[r²SCAN+rVV10] SrCaZnSbAs (Cmc21): As 4s PDOS per atom integrated over occupied states = 1.8, occupied As 4s band centre relative to the VBM = -10.53 eV, As 4p PDOS per atom integrated over occupied states = 4.8, occupied As 4p band centre relative to the VBM = -2.14 eV
[r2SCAN meta-GGA] Mn5Rh6Sn (Immm): Sn 5p PDOS per atom integrated over occupied states = 2.8, band center ε_5p − EF of occupied Sn states = -4.23 eV
[r2SCAN meta-GGA] Sc5Mg4Rh (P4/mmm): Sc 3d PDOS per atom integrated over occupied states = 2.0, band center ε_3d − EF of occupied Sc states = -1.20 eV, Rh 4d PDOS per atom integrated over occupied states = 8.5, band center ε_4d − EF of occupied Rh states = -2.84 eV
[r²SCAN+U] Ba3MnGe2O8 (P-3m1): Ba 5p PDOS per atom integrated over occupied states = 5.9, occupied Ba 5p band centre relative to the VBM = -11.39 eV, Mn 3d PDOS per atom integrated over occupied states = 5.2, occupied Mn 3d band centre relative to the VBM = -2.11 eV, Ge 4s PDOS per atom integrated over occupied states = 0.5, occupied Ge 4s band centre relative to the VBM = -7.29 eV
[r²SCAN+rVV10] BaFeC (P4/nmm): Ba 5p PDOS per atom integrated over occupied states = 6.0, band center ε_5p − EF of occupied Ba states = -14.28 eV, Fe 3d PDOS per atom integrated over occupied states = 6.8, band center ε_3d − EF of occupied Fe states = -2.68 eV, C 2p PDOS per atom integrated over occupied states = 3.6, band center ε_2p − EF of occupied C states = -4.12 eV
[r2SCAN meta-GGA] Ti3RhAl2N (Fd-3m): N 2p PDOS per atom integrated over occupied states = 4.1, band center ε_2p − EF of occupied N states = -4.94 eV
[r²SCAN+rVV10] Ca3Ag4Bi4 (Immm): Ag 4d PDOS per atom integrated over occupied states = 9.9, band center ε_4d − EF of occupied Ag states = -5.23 eV, Bi 6s PDOS per atom integrated over occupied states = 1.8, band center ε_6s − EF of occupied Bi states = -11.43 eV, Bi 6p PDOS per atom integrated over occupied states = 4.3, band center ε_6p − EF of occupied Bi states = -2.81 eV
[r2SCAN meta-GGA] HfNb (Imma): Hf 5d PDOS per atom integrated over occupied states = 2.9, band center ε_5d − EF of occupied Hf states = -1.55 eV, Nb 4d PDOS per atom integrated over occupied states = 4.4, band center ε_4d − EF of occupied Nb states = -1.53 eV
[r²SCAN+U] MnSbO4 (I41md): Mn 3d PDOS per atom integrated over occupied states = 4.9, band center ε_3d − EF of occupied Mn states = -4.08 eV, Sb 5s PDOS per atom integrated over occupied states = 0.7, band center ε_5s − EF of occupied Sb states = -9.59 eV, Sb 5p PDOS per atom integrated over occupied states = 1.0, band center ε_5p − EF of occupied Sb states = -6.22 eV
[r²SCAN+U+rVV10] K3AgMn2Br9 (P-3m1): K 3p PDOS per atom integrated over occupied states = 6.0, band center ε_3p − EF of occupied K states = -13.25 eV, Ag 4d PDOS per atom integrated over occupied states = 9.7, band center ε_4d − EF of occupied Ag states = -3.29 eV, Mn 3d PDOS per atom integrated over occupied states = 5.2, band center ε_3d − EF of occupied Mn states = -3.99 eV
[r2SCAN meta-GGA] CaY3Pt4 (I4/mmm): Y 4d PDOS per atom integrated over occupied states = 2.1, band center ε_4d − EF of occupied Y states = -3.08 eV, Pt 5d PDOS per atom integrated over occupied states = 9.1, band center ε_5d − EF of occupied Pt states = -3.36 eV
[r²SCAN+rVV10] KCeZnSe3 (Cmcm): K 3p PDOS per atom integrated over occupied states = 6.0, occupied K 3p band centre relative to the VBM = -14.51 eV, Ce 5d PDOS per atom integrated over occupied states = 1.8, Ce 4f PDOS per atom integrated over occupied states = 1.3, occupied Ce 4f band centre relative to the VBM = -0.27 eV, Zn 3d PDOS per atom integrated over occupied states = 10
[r²SCAN+U] Ba3CrTi2O9 (C2/m): O 2p PDOS per atom integrated over occupied states = 5.1, occupied O 2p band centre relative to the VBM = -2.26 eV
[r2SCAN meta-GGA] Zr2CoIrAs2 (Pm): Zr 4d PDOS per atom integrated over occupied states = 3.1, occupied Zr 4d band centre relative to the VBM = -2.36 eV, Co 3d PDOS per atom integrated over occupied states = 8.0, occupied Co 3d band centre relative to the VBM = -1.37 eV, Ir 5d PDOS per atom integrated over occupied states = 8.0, occupied Ir 5d band centre relative to the VBM = -2.90 eV
[r2SCAN meta-GGA] Sr3Ir2C (C2/c): Ir 5d PDOS per atom integrated over occupied states = 8.3, band center ε_5d − EF of occupied Ir states = -2.59 eV, C 2p PDOS per atom integrated over occupied states = 3.4, band center ε_2p − EF of occupied C states = -4.33 eV
[r2SCAN meta-GGA] zuktamrurite (FeP2): Fe 3d PDOS per atom integrated over occupied states = 7.0, occupied Fe 3d band centre relative to the VBM = -1.63 eV, P 3p PDOS per atom integrated over occupied states = 3.4, occupied P 3p band centre relative to the VBM = -3.86 eV
[r2SCAN meta-GGA] Rb6Si10O23 (Amm2): Rb 4p PDOS per atom integrated over occupied states = 6.0, occupied Rb 4p band centre relative to the VBM = -8.82 eV, Si 3p PDOS per atom integrated over occupied states = 0.9, occupied Si 3p band centre relative to the VBM = -4.96 eV, O 2p PDOS per atom integrated over occupied states = 5.2, occupied O 2p band centre relative to the VBM = -2.95 eV
[r2SCAN meta-GGA] YScPt2 (P21/m): Y 4d PDOS per atom integrated over occupied states = 2.1, band center ε_4d − EF of occupied Y states = -2.72 eV, Sc 3d PDOS per atom integrated over occupied states = 1.8, band center ε_3d − EF of occupied Sc states = -2.85 eV, Pt 5d PDOS per atom integrated over occupied states = 9.0, band center ε_5d − EF of occupied Pt states = -3.56 eV
[r²SCAN+rVV10] C7H5FO2 (P21/c): C 2p PDOS per atom integrated over occupied states = 2.7, occupied C 2p band centre relative to the VBM = -4.48 eV, H 1s PDOS per atom integrated over occupied states = 0.6, occupied H 1s band centre relative to the VBM = -5.59 eV, O 2p PDOS per atom integrated over occupied states = 4.7, occupied O 2p band centre relative to the VBM = -3.83 eV
[r2SCAN meta-GGA] Y3Mg2AgAu2In (Amm2): Y 4d PDOS per atom integrated over occupied states = 2.2, band center ε_4d − EF of occupied Y states = -2.06 eV, Ag 4d PDOS per atom integrated over occupied states = 9.8, band center ε_4d − EF of occupied Ag states = -5.46 eV, Au 5d PDOS per atom integrated over occupied states = 9.6, band center ε_5d − EF of occupied Au states = -5.08 eV
[r2SCAN meta-GGA] VRh6Ga (P4/mmm): V 3d PDOS per atom integrated over occupied states = 3.7, band center ε_3d − EF of occupied V states = -2.33 eV, Rh 4d PDOS per atom integrated over occupied states = 8.2, band center ε_4d − EF of occupied Rh states = -2.86 eV, Ga 4s PDOS per atom integrated over occupied states = 1.2, band center ε_4s − EF of occupied Ga states = -6.87 eV
[r2SCAN meta-GGA] Hf2CuZn3 (Fmmm): Hf 5d PDOS per atom integrated over occupied states = 3.6, band center ε_5d − EF of occupied Hf states = -2.12 eV, Cu 3d PDOS per atom integrated over occupied states = 9.7, band center ε_3d − EF of occupied Cu states = -3.32 eV, Zn 3d PDOS per atom integrated over occupied states = 9.9, band center ε_3d − EF of occupied Zn states = -7.36 eV
[r2SCAN meta-GGA] Sr8In2Sn (C2/m): In 5s PDOS per atom integrated over occupied states = 1.6, band center ε_5s − EF of occupied In states = -5.23 eV, In 5p PDOS per atom integrated over occupied states = 3.8, band center ε_5p − EF of occupied In states = -1.06 eV, Sn 5s PDOS per atom integrated over occupied states = 1.7, band center ε_5s − EF of occupied Sn states = -7.07 eV
[r2SCAN meta-GGA] Y3IrAl3GeSi (P-6): Y 4d PDOS per atom integrated over occupied states = 2.2, band center ε_4d − EF of occupied Y states = -2.85 eV, Ir 5d PDOS per atom integrated over occupied states = 8.1, band center ε_5d − EF of occupied Ir states = -3.26 eV, Al 3p PDOS per atom integrated over occupied states = 2.2, band center ε_3p − EF of occupied Al states = -3.77 eV
[r²SCAN+rVV10] Nd2(C2O4)3·6H2O (P-1): Nd 5d PDOS per atom integrated over occupied states = 1.1, occupied Nd 5d band centre relative to the VBM = -4.01 eV, H 1s PDOS per atom integrated over occupied states = 0.4, occupied H 1s band centre relative to the VBM = -7.07 eV, C 2p PDOS per atom integrated over occupied states = 1.9, occupied C 2p band centre relative to the VBM = -6.43 eV
[r²SCAN+U] PbFeZr(PO4)3 (R3c): Pb 6s PDOS per atom integrated over occupied states = 1.9, occupied Pb 6s band centre relative to the VBM = -5.14 eV, Pb 6p PDOS per atom integrated over occupied states = 0.8, occupied Pb 6p band centre relative to the VBM = -3.13 eV, Fe 3d PDOS per atom integrated over occupied states = 5.6, occupied Fe 3d band centre relative to the VBM = -5.83 eV
[r²SCAN+rVV10] K3WO(SH)S3 (Pmn21): H 1s PDOS per atom integrated over occupied states = 0.8, occupied H 1s band centre relative to the VBM = -6.43 eV, S 3p PDOS per atom integrated over occupied states = 4.8, occupied S 3p band centre relative to the VBM = -1.47 eV
[r²SCAN+rVV10] C4H14F6N8S2Si (P-1): Si 3p PDOS per atom integrated over occupied states = 0.6, occupied Si 3p band centre relative to the VBM = -6.54 eV, C 2p PDOS per atom integrated over occupied states = 1.8, occupied C 2p band centre relative to the VBM = -6.46 eV, N 2p PDOS per atom integrated over occupied states = 3.8, occupied N 2p band centre relative to the VBM = -5.81 eV
[r2SCAN meta-GGA] ScAu2Zn4 (P42/mnm): Sc 3d PDOS per atom integrated over occupied states = 2.0, band center ε_3d − EF of occupied Sc states = -2.14 eV, Au 5d PDOS per atom integrated over occupied states = 9.7, band center ε_5d − EF of occupied Au states = -5.38 eV, Zn 3d PDOS per atom integrated over occupied states = 10, band center ε_3d − EF of occupied Zn states = -7.81 eV
[r2SCAN meta-GGA] Zr4Rh3Ge (Pm): Zr 4d PDOS per atom integrated over occupied states = 2.9, band center ε_4d − EF of occupied Zr states = -2.40 eV, Rh 4d PDOS per atom integrated over occupied states = 8.3, band center ε_4d − EF of occupied Rh states = -2.98 eV, Ge 4s PDOS per atom integrated over occupied states = 1.4, band center ε_4s − EF of occupied Ge states = -9.18 eV
[r²SCAN+U] CoHPO4·H2O (R-3): O 2p PDOS per atom integrated over occupied states = 5.1, occupied O 2p band centre relative to the VBM = -4.03 eV
[r2SCAN meta-GGA] La3AgAl (C2/m): Al 3p PDOS per atom integrated over occupied states = 2.1, band center ε_3p − EF of occupied Al states = -1.59 eV